Simulation summary

compound; symmetry; functional; result
Bi1 Na1 P2 Se6; P2₁, No. 4; PET-OMat-S (machine-learned potential); "volume of the unit cell 538.3 Å³; number of formula units Z 2"
Ag2 Ge1 Hg1 S2 Se2; Fmm2, No. 42; PBEsol; volume of the unit cell (32 atoms) 770.5 Å³
As5 U1 Y4; I4/m, No. 87; r2SCAN; volume of the unit cell (Z = 2) 497.0 Å³
Mg1 Pb3 Se2 Te2; Cmmm, No. 65; GFN1-xTB (tight binding); "volume of the unit cell (Z = 2) 420.3 Å³; volume per atom 26.27 Å³"
Ba3 La1 Sb3; Cc, No. 9; r2SCAN+rVV10; "volume of the unit cell 1077 Å³; number of formula units Z 4"
α-GeSe; Pnma; rev-vdW-DF2; "volume of the unit cell 187.4 Å³; number of formula units Z 4; volume per atom 23.43 Å³"
Li2WS4; I-42m; optPBE-vdW; volume of the unit cell (14 atoms) 356.8 Å³
In1 Mo3; Pm3̄n, No. 223; r2SCAN+SOC; "volume of the unit cell 131.9 Å³; number of formula units Z 2"
CsBr2F; P4/mmm; PET-OMAD-S (machine-learned potential); "volume of the unit cell (4 atoms) 129.5 Å³; volume per atom 32.38 Å³"
ZrTi2Mn; P4/mmm; PBEsol; "volume of the unit cell (4 atoms) 64.05 Å³; volume per atom 16.01 Å³"
As4 Ga2 In3 N1; Cm, No. 8; SCAN+rVV10; "volume of the unit cell 456.9 Å³; number of atoms in the cell 20"
La2FeReN5; P4/mmm; r2SCAN; "volume of the unit cell 115.6 Å³; number of formula units Z 1"
Al5 In1 N5 P1; P3m1, No. 156; PET-OMAD-S (machine-learned potential); volume of the unit cell (12 atoms) 150.3 Å³
B2 Mo1 V1; Pmc2₁, No. 26; PBEsol; "volume of the unit cell 76.40 Å³; number of formula units Z 2"
Ga3AlAs4; Fmm2; HSE06; "volume of the unit cell 734.2 Å³; number of formula units Z 4"
Al1 Ta2; P6₃/mmc, No. 194; LAK; "volume of the unit cell 105.3 Å³; number of formula units Z 2"
Pd2In; P63/mmc; r2SCAN; "volume of the unit cell (6 atoms) 100.4 Å³; volume per atom 16.73 Å³"
Zr4Rh2N; Fd-3m; r2SCAN; "volume of the unit cell 1904 Å³; number of formula units Z 16"
Pt1 Ru3; Pm3̄m, No. 221; r2SCAN; "volume of the unit cell 55.62 Å³; number of formula units Z 1"
Al1 Pt2 Rh8; C2/m, No. 12; r2SCAN; "volume of the unit cell (22 atoms) 307.6 Å³; volume per atom 13.98 Å³"
Mg1 Ni1 Np1 O6; C2/c, No. 15; r2SCAN+U; volume of the unit cell (36 atoms) 410.0 Å³
Au4 S1 Se2 Te1 Tl4; Imm2, No. 44; HISS; "volume of the unit cell (24 atoms) 728.5 Å³; volume per atom 30.35 Å³"
GeTa3Se6; P63/mcm; r2SCAN; "volume of the unit cell 446.2 Å³; number of formula units Z 2; volume per atom 22.31 Å³"
Ag1 Br3 I1 Na3; Pm3̄m, No. 221; PET-OMAD-S (machine-learned potential); volume of the unit cell (Z = 1) 212.4 Å³
Al7 Be1; Fm3̄m, No. 225; r2SCAN; "volume of the unit cell 483.8 Å³; number of atoms in the cell 32"
molybdenum ditelluride; P6̄m2, No. 187; r2SCAN+rVV10; volume of the unit cell (Z = 3) 240.0 Å³
Al1 As2 In3 P2; Cmm2, No. 35; r2SCAN; volume of the unit cell (16 atoms) 409.4 Å³
In1 N3 Sc1 Y1; Imm2, No. 44; optB88-vdW; "volume of the unit cell 157.9 Å³; number of formula units Z 2"
Mo1 V2; I4₁/amd, No. 141; r2SCAN+SOC; "volume of the unit cell 169.8 Å³; number of atoms in the cell 12"
Pb2RuSnO6; P4/mmm; MACE-MPA-0 (machine-learned potential); "volume of the unit cell 134.5 Å³; number of atoms in the cell 10; volume per atom 13.45 Å³"
gallium tantalate; Cmmm, No. 65; r2SCAN; volume of the unit cell (Z = 2) 131.3 Å³
Bi1 C1 Sc3; Pm3̄m, No. 221; r2SCAN; "volume of the unit cell (5 atoms) 94.85 Å³; volume per atom 18.97 Å³"